We ran r2SCAN meta-GGA on Sc1 Te3 Tl1 in #14 and found that its net magnetic moment is 0.00 μB per formula unit. When TiHI in P63/mmc is calculated with BLYP (remark: another spin order may be lower), the net magnetic moment is 2.00 μB per formula unit. We ran r2SCAN meta-GGA on C2 Hf1 W1 in #194 and found that its net magnetic moment is 0.00 μB per formula unit. We ran r2SCAN meta-GGA on SrAlGeO3(BO3) in P-3 and found that its net magnetic moment is 0.00 μB per formula unit. We ran DFT (PBEsol) on N4 V3 Zr1 in #65 (remark: not the ground state) and found that its net magnetic moment is 1.02 μB per formula unit. When La1 Mn1 P2 in #166 is calculated with SCAN+rVV10 (remark: another spin order may be lower), the net magnetic moment is 3.49 μB per formula unit. When Sr2AlSi2O6N in P-421m is calculated with r2SCAN meta-GGA, the net magnetic moment is 0.00 μB per formula unit. When Ba1 Cd1 Co1 F6 in #163 is calculated with r2SCAN+U, the net magnetic moment is 3.00 μB per formula unit. We ran r2SCAN meta-GGA on ZrWO4 in C2/m and found that its net magnetic moment is 0.00 μB per formula unit. When Mg1 Se4 Zn3 in #121 is calculated with HSE06 hybrid DFT, the net magnetic moment is 0.00 μB per formula unit. When Mn1 Pb3 Ru4 in #139 is calculated with AM05, the net magnetic moment is 0.00 μB per formula unit. We ran r2SCAN meta-GGA on O5 V2 in #151 and found that its net magnetic moment is 0.00 μB per formula unit. We ran r2SCAN+rVV10 on Br3 Rb1 Sn1 in #148 and found that its net magnetic moment is 0.00 μB per formula unit. When C1 Fe4 in #221 is calculated with DFT (PBEsol), the net magnetic moment is 7.37 μB per formula unit. We ran r2SCAN+rVV10 on D019 WIr3 in P63/mmc and found that its net magnetic moment is 0.00 μB per formula unit. When Fe2 Pd1 Pt1 in #123 is calculated with r2SCAN meta-GGA, the net magnetic moment is 7.0 μB per formula unit.